Computed values

According to r²SCAN+rVV10, monoclinic CsCu3I4 (P2, #3) has a total spin moment per formula unit of 0.00 μB.
According to DFT-PBE, TiWP (P-62m) has a total spin moment per formula unit of 0.00 μB.
According to DFT (r2SCAN), cubic Sc4Rh3Cu (Im-3m, #229) has a total spin moment per formula unit of 0.00 μB.
At the DFT (r2SCAN) level, cubic SnV3O4F6 (Fm-3m, #225) (remark: another spin order may be lower) shows a total spin moment per formula unit of 3.16 μB.
According to DFT (r2SCAN), ZnAl (R-3m) has a total spin moment per formula unit of 0.00 μB.
At the DFT (r2SCAN) level, monoclinic AgHfGe2O7 (C2, #5) shows a total spin moment per formula unit of 0.00 μB.
According to hybrid DFT (HSE06), monoclinic GeSi3HBr (P21/m, #11) has a total spin moment per formula unit of 0.00 μB.
At the DFT (r2SCAN) level, BaMgSn2Se6 (P-1) shows a total spin moment per formula unit of 0.00 μB.
At the r²SCAN+rVV10 level, cubic Ni3TaSe4 (P-43m, #215) shows a total spin moment per formula unit of 3.00 μB.
According to HSEsol, tetragonal Cs2MgI4 (I4/mmm, #139) has a total spin moment per formula unit of 0.00 μB.
According to DFT (r2SCAN), monoclinic Cr2Mn4Zn3N3 (C2/c, #15) has a total spin moment per formula unit of 0.00 μB.
At the DFT (r2SCAN) level, hexagonal Li3P (P63/mmc, #194) shows a total spin moment per formula unit of 0.00 μB.
At the r²SCAN+rVV10 level, trigonal AlGeSe (P-3m1, #164) shows a total spin moment per formula unit of 0.00 μB.
At the DFT (r2SCAN) level, LaFe9Ga4C (I4/mcm) shows a total spin moment per formula unit of 20.90 μB.
At the DFT (r2SCAN) level, orthorhombic MgHfAs2 (Pnnm, #58) shows a total spin moment per formula unit of 0.00 μB.
According to DFT (r2SCAN), cubic TiTaMn2 (Fm-3m, #225) has a total spin moment per formula unit of 0.6 μB.
According to DFT-PBEsol, Fe3Cu3Sb2 (P-4m2) (remark: another spin order may be lower) has a total spin moment per formula unit of 6.93 μB.
According to DFT (LDA), Heusler Zr2TiAl has a total spin moment per formula unit of 0.54 μB.
At the DFT-PBEsol level, tetragonal Hf2MnAu9 (P4/mmm, #123) (remark: doubtful; another spin order may be lower) shows a total spin moment per formula unit of 4.66 μB.
At the DFT (r2SCAN) level, CaFe2O4-type NaTi2O4 (remark: the magnetic order is undecided) shows a total spin moment per formula unit of 1.00 μB.
At the HISS level, tetragonal RhCo3Ni2Pt6 (I4/mmm, #139) (remark: doubtful: the cell isn't fully relaxed; another spin order may be lower) shows a total spin moment per formula unit of 12.87 μB.
According to DFT (r2SCAN), tetragonal IrBeAl (I4mm, #107) has a total spin moment per formula unit of 0.00 μB.
According to r²SCAN+D4, trigonal PoO2 (P-3m1, #164) has a total spin moment per formula unit of 0.00 μB.
At the DFT (r2SCAN) level, cubic Ti3P4 (I-43d, #220) shows a total spin moment per formula unit of 0.00 μB.
According to DFT (r2SCAN), tetragonal MnAgAu (I4mm, #107) has a total spin moment per formula unit of 4.23 μB.
At the DFT-PBEsol level, trigonal Cu2FeAlO4 (P312, #149) (remark: doubtful: the cell isn't fully relaxed; another spin order may be lower) shows a total spin moment per formula unit of 1.33 μB.
According to DFT (r2SCAN), rhombohedral CeCoH6 (R-3m, #166) has a total spin moment per formula unit of 1.00 μB.
At the DFT (r2SCAN) level, triclinic Cu3GaO3 (P1, #1) shows a total spin moment per formula unit of 0.10 μB.
According to DFT (r2SCAN), CrIr3B (P63/mmc) has a total spin moment per formula unit of 0.00 μB.
According to DFT (r2SCAN), tetragonal V5WSi2 (P-4, #81) (remark: the magnetic order is undecided) has a total spin moment per formula unit of 0.04 μB.
According to revPBE, FeCoPtNi (Pmmm) has a total spin moment per formula unit of 5.56 μB.
At the DFT (r2SCAN) level, Eu2CdZn (Fm-3m) shows a total spin moment per formula unit of 0.00 μB.